DFT results

## MnGd6Po2 (space group P-62m)
r2SCAN results
maximum local magnetic moment: 7.58 μ_B
magnetization: 1.93 T
magnitude of the spin polarization at the Fermi level: 25 %
energy of the lowest non-ferromagnetic order relative to the ferromagnetic state: -143 meV per magnetic atom

## Fe2MnSi3 (space group Cmmm)
PBEsol results
longitudinal wave velocity of the polycrystalline aggregate: 7.866 km/s
polycrystalline transverse sound velocity: 4.488 km/s
θD from the mean sound velocity: 633.7 K

## TaBi2YO7 (space group Imma)
r²SCAN shifted to the HSE06 gap + SOC results
RI (long-wavelength limit): 2.41
electronic dielectric constant: 5.79
real refractive index (589 nm): 2.55
birefringence in the long-wavelength limit: 0.075
birefringence (λ = 589 nm): 0.081
constringence: 12

## HgLi2GeS2Se2 (space group C2)
PBEsol results
lowest optical phonon frequency at Γ (imaginary shown as negative): 45.67 cm⁻¹

## orthorhombic Ca2SnO4(010)/tetragonal GeO2(110) interface
r²SCAN+rVV10 with HSE06 band edges results
valence band discontinuity ΔEv (positive if higher in Ca2SnO4): 0.407 eV
conduction band discontinuity ΔEc (positive if higher in Ca2SnO4): 1.13 eV

## OsBa2OF6 (space group Cc)
r2SCAN results
electron effective mass along c: 0.17 m0

## YbNaFr2F6 (space group Fm-3m)
r2SCAN results
depth of the other spin channel's band edge below the valence band maximum: 0.93 eV
energy of the other spin channel's band edge above the conduction band minimum: 4.39 eV

## a-N40O20Si40
r²SCAN+rVV10 results
remark: a learned potential made the glass; this method failed its lab check; its conductivities tend to be low
kAF (T = 100 K): 0.470 W/m·K
kAF (T = 150 K): 0.750 W/m·K
kAF (T = 200 K): 0.967 W/m·K
kAF (T = 250 K): 1.13 W/m·K
kAF (T = 400 K): 1.43 W/m·K
kAF (T = 500 K): 1.53 W/m·K